First-principles data

With r2SCAN+rVV10, we obtain for B₂InMg₂ (R-3m) a net magnetic moment of 0.00 μB per atom.
With DFT (r2SCAN), we obtain for AgZn2MnSe4 (I-42m) a net magnetic moment of 0.50 μB per atom.
Calculations on P₂Zr (Pnma) with r2SCAN+rVV10 yield a net magnetic moment of 0.00 μB per atom.
Calculations on Hg8Bi (P-1) with r2SCAN+rVV10 yield a net magnetic moment of 0.00 μB per atom.
Calculations on Au₃CsGa₄ (P4/mmm) with r2SCAN+rVV10 yield a net magnetic moment of 0.00 μB per atom.
Calculations on La2Ge2VN5 (Cmc21) with DFT (r2SCAN) yield a net magnetic moment of 0.00 μB per atom.
Calculations on NbVCSe2 (P3m1) with r2SCAN+rVV10 yield a net magnetic moment of 0.00 μB per atom.
With DFT (r2SCAN), we obtain for B₄CaFe (Pbam) a net magnetic moment of 0.00 μB per atom.
With r2SCAN+U, we obtain for Ni₂O₄Zn (Cm) a net magnetic moment of 0.10 μB per atom.
Calculations on CrSe (P6₃/mmc) with PBEsol+SOC yield a net magnetic moment of 1.65 μB per atom.
With r2SCAN+rVV10, we obtain for Co3Bi2S2 (C2/m) a net magnetic moment of 0.00 μB per atom.
Calculations on CuF₂Hf (P2) with DFT (r2SCAN) (remark: the magnetic order is undecided) yield a net magnetic moment of 0.02 μB per atom.
With PBEsol+SOC, we obtain for TiMnPt2 (I4/mmm) a net magnetic moment of 0.86 μB per atom.
With rev-vdW-DF2, we obtain for FeTi (Pm-3m) a net magnetic moment of 0.00 μB per atom.
With hybrid DFT (HSE06), we obtain for CeCuHf₂N₄ (Cmcm) (under biaxial strain of +2.4% in the (001) plane) a net magnetic moment of 0.12 μB per atom.
Calculations on B₁₀FeY₂ (Pbam) with DFT (r2SCAN) yield a net magnetic moment of 0.00 μB per atom.